Calculated properties

Cs3CaSn2Br9 (space group #164) / r2SCAN+rVV10 / electron mass (in the ab plane) 0.42 m_e / electron mass (along c) 0.73 m_e
BaSiF (space group #166) / r2SCAN / electron mass (in the ab plane) 0.24 m_e / electron mass (along c) 2.0 m_e
NaCa2PuO6 (space group #14) / r2SCAN / electron mass (at 8° from the normal to the bc plane) 13 m_e / electron mass (along b) 21 m_e / electron mass (at 8° from c) 38 m_e
Tl2AsOF5 (space group #107) / r2SCAN+rVV10 / electron mass (in the ab plane) 0.57 m_e / electron mass (along c) 1.3 m_e
AcGaHfO5 (space group #15) / r2SCAN / electron mass (along b) 0.38 m_e / electron mass (at 3° from the normal to the bc plane) 0.40 m_e / electron mass (at 3° from c) 0.44 m_e
Ag2Al2TeSe3 (space group #5) / r2SCAN+rVV10 / electron mass (at 12° from the normal to the bc plane) 0.16 m_e / electron mass (along b) 0.17 m_e / electron mass (at 12° from c) 0.17 m_e
RbCr(CO3)2 (space group R-3) / r2SCAN+U / electron mass (in the ab plane) 2.7 m_e
K2HgCl2F2 (space group #55) / r2SCAN / electron mass (along c) 0.48 m_e / electron mass (along a) 0.58 m_e / electron mass (along b) 0.92 m_e
PbSnCl4 (space group #14) / r2SCAN+rVV10 / electron mass (at 5° from [101]) 0.67 m_e / electron mass (along b) 0.84 m_e / electron mass (at 5° from [10−1]) 1.2 m_e
NaNpGeO5 (space group #15) / r2SCAN / electron mass (at 2° from c) 5.0 m_e / electron mass (at 2° from the normal to the bc plane) 29 m_e / electron mass (along b) 49 m_e
AgCrO4 (space group C2/m) / r2SCAN+rVV10 / electron mass (along b) 1.5 m_e / electron mass (at 23° from [101]) 6.3 m_e / electron mass (at 19° from [10−1]) 31 m_e
SmF3 (space group Pnma) / r2SCAN / electron mass (along c) 1.4 m_e / electron mass (along b) 2.0 m_e / electron mass (along a) 15 m_e
SrMgAsI (space group #166) / r2SCAN+rVV10 / electron mass (in the ab plane) 0.31 m_e / electron mass (along c) 2.9 m_e
C15H16BrNO4 (space group P21) / r2SCAN+rVV10 / electron mass (at 3° from a) 1.8 m_e / electron mass (along b) 3.9 m_e / electron mass (at 3° from the normal to the ab plane) 6.9 m_e
Pu2O2BrCl (space group P4mm) / r2SCAN+rVV10 / electron mass (in the ab plane) 2.7 m_e / electron mass (along c) 24 m_e
BaAg2SiTe2S2 (space group #5) / r2SCAN+rVV10 / electron mass (at 23° from [101]) 0.42 m_e / electron mass (along b) 0.71 m_e / electron mass (at 5° from [10−1]) 0.77 m_e